Mn7Ru6 (C2, no. 5), 99Ru Mössbauer spectrum
functional: r²SCAN
mean isomer shift against Ru metal: -0.14 mm/s

Hf3Ru4Ga (R-3m), 99Ru Mössbauer spectrum
functional: r²SCAN
mean isomer shift against Ru metal: -0.26 mm/s

Zr3TaRu4 (R-3m), 99Ru Mössbauer spectrum
functional: r²SCAN
mean isomer shift against Ru metal: -0.05 mm/s

Hf3MnRu4 (P4/mmm, no. 123), 99Ru Mössbauer spectrum
functional: r²SCAN
mean isomer shift against Ru metal: -0.14 mm/s